Computed values

DFT-r2SCAN predicts that Ca$_{2}$PdH$_{5}$ (#107) has a unit cell volume (16 atoms) of 177.6 Å³ and a volume per atom of 11.10 Å³. DFT-HSE06 predicts that PtNiGe (#129) has a unit cell volume of 80.62 Å³ and a number of formula units Z of 2. DFT-r2SCAN gives BiAlO3 (Cmc21) a unit cell volume of 484.8 Å³ and a number of atoms in the cell of 40. PET-OMAD-S+D3(BJ) (machine-learned potential) predicts that ordered TlGaSe$_{1.5}$Te$_{0.5}$ (#156) has a unit cell volume of 214.5 Å³ and a number of atoms in the cell of 8. DFT-r2SCAN predicts that MgCr$_{3}$(SO$_{4}$)$_{6}$ (#146) has a unit cell volume (hexagonal axes, Z = 3) of 1270 Å³. r2SCANh predicts that Ag$_{8}$Cd$_{4}$SnSi$_{3}$S$_{16}$ (#119) has a unit cell volume of 1459 Å³, a number of formula units Z of 2 and a volume per atom of 22.79 Å³. EAM (force field) gives Fe$_{2}$Ni (#164) a unit cell volume of 32.83 Å³ and a number of formula units Z of 1. MACE-MPA-0 (machine-learned potential) gives KCd$_{4}$Bi$_{3}$ (#123) a unit cell volume (Z = 1) of 263.5 Å³ and a volume per atom of 32.94 Å³. r2SCAN+rVV10 gives TiTcRuSb (F-43m) a unit cell volume (16 atoms) of 257.4 Å³ and a volume per atom of 16.09 Å³. DFT-r2SCAN gives Na$_{2}$CoSnO$_{4}$ (#12) a unit cell volume of 181.1 Å³ and a number of atoms in the cell of 16. DFT-r2SCAN predicts that B2Al3N4P (I-4m2) has a unit cell volume of 195.5 Å³, a number of formula units Z of 2 and a volume per atom of 9.776 Å³. vdW-DF-C09 predicts that Hf$_{2}$ZrSSe$_{5}$ (#156) has a unit cell volume of 218.2 Å³ and a number of atoms in the cell of 9. DFT-PBE gives tetragonal perovskite SrZrO$_{3}$ a unit cell volume (20 atoms) of 283.4 Å³. DFT-r2SCAN gives Eu$_{2}$Pt (#225) a unit cell volume (Z = 4) of 357.1 Å³. DFT-r2SCAN predicts that YSc2Ga4 (I4/mmm) has a unit cell volume (14 atoms) of 278.7 Å³. DFT-r2SCAN predicts that Ba4Bi2O9 (P21/c) has a unit cell volume of 1043 Å³ and a number of formula units Z of 4. DFT-PBEsol predicts that CsZnAlS$_{3}$ (#38) has a unit cell volume (Z = 8) of 1155 Å³ and a volume per atom of 24.07 Å³. DFT-PBE predicts that PbSiO$_{3}$ (#155) has a unit cell volume (hexagonal axes) of 362.3 Å³, a number of atoms in the cell of 30 and a volume per atom of 12.08 Å³. DFT (LDA) gives rock-salt YAs (Fm-3m) a unit cell volume of 185.0 Å³ and a number of atoms in the cell of 8. rev-vdW-DF2 predicts that Nb2S (P4/nmm) has a unit cell volume (6 atoms) of 102.2 Å³. DFT-r2SCAN predicts that NiRhO(AsO$_{4}$) (#15) has a unit cell volume (Z = 4) of 376.0 Å³ and a volume per atom of 11.75 Å³. DFT-r2SCAN gives Cs$_{2}$TiBrI$_{5}$ (#107) a unit cell volume of 768.4 Å³ and a number of formula units Z of 2. r2SCAN+rVV10 predicts that PtPbBi (#216) has a unit cell volume of 307.3 Å³ and a number of atoms in the cell of 12. DFT-r2SCAN predicts that PdTe (P42/m) has a unit cell volume of 391.5 Å³ and a number of formula units Z of 8. DFT-r2SCAN predicts that Ag$_{4}$SiSe$_{4}$ (#215) has a unit cell volume (Z = 1) of 210.4 Å³ and a volume per atom of 23.38 Å³. DFT-HSE06 predicts that BaCrTeO6 (C2) has a unit cell volume of 263.9 Å³ and a number of atoms in the cell of 18. rev-vdW-DF2 predicts that ordered SnSe$_{1.25}$S$_{0.75}$ (#8) has a unit cell volume of 616.0 Å³, a number of atoms in the cell of 24 and a volume per atom of 25.67 Å³. PBE+D4 gives 2H β-GaSe a unit cell volume of 193.8 Å³ and a number of formula units Z of 4. DFT-PBE gives cubic BaZrO$_{3}$ a unit cell volume of 76.70 Å³ and a number of atoms in the cell of 5. PET-OMat-S (machine-learned potential) gives Nb$_{2}$AgAuIn$_{2}$ (#38) a unit cell volume (12 atoms) of 231.0 Å³. PET-MAD-S 1.6 (machine-learned potential) predicts that ordered AgTlS$_{1.5}$Se$_{0.5}$ (#5) has a unit cell volume of 422.9 Å³ and a number of atoms in the cell of 16. vdW-DF2 predicts that CdInGaGeN$_{4}$ (#82) has a unit cell volume (16 atoms) of 232.9 Å³.